First-principles data

Hf₂CoSn₃ (Cmmm)
functional: PBEsol+SOC
density of states within about 0.2 eV of the Fermi level: 0.855 states/eV per atom

NbSi₂O₆ (P3̄1m)
functional: mBEEF
density of states within about 0.2 eV of the Fermi level: 0.657 states/eV per atom

YVB₄ (P6/mmm)
functional: DFT-PBEsol
density of states within about 0.2 eV of the Fermi level: 0.205 states/eV per atom
shear modulus (Hill average): 221.7 GPa
Young's modulus (Hill average): 500.3 GPa
elastic constant C11: 543.7 GPa
elastic constant C12: 48.53 GPa
elastic constant C13: 104.0 GPa

Ni₂AgSn (Ama2), under 6 GPa pressure
functional: TM
density of states within about 0.2 eV of the Fermi level: 0.609 states/eV per atom